C13H13NOSe [P-1, #2] was studied in r²SCAN+rVV10, where its electrons per atom (filled shells, C 2p) equals 2.8, its band centre from the valence band top (filled shells, C 2p) equals -5.48 eV, its electrons per atom (filled shells, H 1s) equals 0.6, its band centre from the valence band top (filled shells, H 1s) equals -6.20 eV, its electrons per atom (filled shells, O 2p) equals 4.6 and its band centre from the valence band top (filled shells, O 2p) equals -5.66 eV. La2IrPt [Amm2, #38] was studied in r2SCAN, where its electrons per atom (filled shells, Pt 5d) equals 8.9 and its band centre from the Fermi level (filled shells, Pt 5d) equals -3.48 eV. Within r²SCAN+rVV10, ordered KMgSb0.5As0.5 [P4mm, #99] is found to have an electrons per atom (filled shells, As 4s) of 1.8, a band centre from the valence band top (filled shells, As 4s) of -9.75 eV, an electrons per atom (filled shells, As 4p) of 4.9 and a band centre from the valence band top (filled shells, As 4p) of -1.57 eV. Li3In(BO3)2 [P21/c, #14] was studied in r2SCAN, where its electrons per atom (filled shells, In 5s) equals 0.5, its band centre from the valence band top (filled shells, In 5s) equals -5.29 eV, its electrons per atom (filled shells, In 5p) equals 0.8, its band centre from the valence band top (filled shells, In 5p) equals -3.68 eV, its electrons per atom (filled shells, B 2p) equals 1.0 and its band centre from the valence band top (filled shells, B 2p) equals -4.18 eV. Sr2Ca6IrAg [Fm-3m] was studied in r2SCAN, where its electrons per atom (filled shells, Ir 5d) equals 9.0, its band centre from the Fermi level (filled shells, Ir 5d) equals -2.07 eV, its electrons per atom (filled shells, Ag 4d) equals 9.9 and its band centre from the Fermi level (filled shells, Ag 4d) equals -5.24 eV. Cu2MgO4 [Cmcm, #63] was studied in r2SCAN, where its electrons per atom (filled shells, Cu 3d) equals 8.9, its band centre from the valence band top (filled shells, Cu 3d) equals -3.84 eV, its electrons per atom (filled shells, O 2p) equals 5.1 and its band centre from the valence band top (filled shells, O 2p) equals -3.36 eV. Within r²SCAN+rVV10, Cs2PbSe2S [C2/m, #12] is found to have an electrons per atom (filled shells, Cs 5p) of 6.0, a band centre from the valence band top (filled shells, Cs 5p) of -7.52 eV, an electrons per atom (filled shells, Pb 6s) of 1.4, a band centre from the valence band top (filled shells, Pb 6s) of -8.28 eV, an electrons per atom (filled shells, Pb 6p) of 2.0 and an electrons per atom (filled shells, Se 4p) of 4.9. RbPuBrCl3 [C2/m, #12] was studied in r²SCAN+U, where its electrons per atom (filled shells, Rb 4p) equals 6.0, its band centre from the valence band top (filled shells, Rb 4p) equals -10.06 eV, its electrons per atom (filled shells, Pu 6d) equals 1.8, its electrons per atom (filled shells, Pu 5f) equals 5.2, its band centre from the valence band top (filled shells, Pu 5f) equals -0.62 eV and its electrons per atom (filled shells, Br 4p) equals 5.4. Within r2SCAN, Mn3AuN [Pm-3m, #221] is found to have an electrons per atom (filled shells, Mn 3d) of 5.5, a band centre from the Fermi level (filled shells, Mn 3d) of -3.01 eV, an electrons per atom (filled shells, Au 5d) of 9.6, a band centre from the Fermi level (filled shells, Au 5d) of -5.10 eV, an electrons per atom (filled shells, N 2p) of 4.4 and a band centre from the Fermi level (filled shells, N 2p) of -5.93 eV. Sc4BiSbN [Cmcm, #63] was studied in r2SCAN, where its electrons per atom (filled shells, Sb 5s) equals 1.6, its band centre from the Fermi level (filled shells, Sb 5s) equals -10.36 eV, its electrons per atom (filled shells, Sb 5p) equals 4.0, its band centre from the Fermi level (filled shells, Sb 5p) equals -3.51 eV, its electrons per atom (filled shells, N 2p) equals 4.2 and its band centre from the Fermi level (filled shells, N 2p) equals -4.70 eV. Within r²SCAN+rVV10, Li2PbI4 [C2/m, #12] is found to have an electrons per atom (filled shells, Pb 6s) of 2.0, a band centre from the valence band top (filled shells, Pb 6s) of -6.91 eV, an electrons per atom (filled shells, Pb 6p) of 1.6, an electrons per atom (filled shells, I 5p) of 5.5 and a band centre from the valence band top (filled shells, I 5p) of -1.53 eV. Pd2Pt6Ga [P42/mnm, #136] was studied in r2SCAN, where its electrons per atom (filled shells, Pd 4d) equals 9.2, its band centre from the Fermi level (filled shells, Pd 4d) equals -2.99 eV, its electrons per atom (filled shells, Pt 5d) equals 8.9, its band centre from the Fermi level (filled shells, Pt 5d) equals -3.29 eV, its electrons per atom (filled shells, Ga 4s) equals 1.1 and its band centre from the Fermi level (filled shells, Ga 4s) equals -7.67 eV.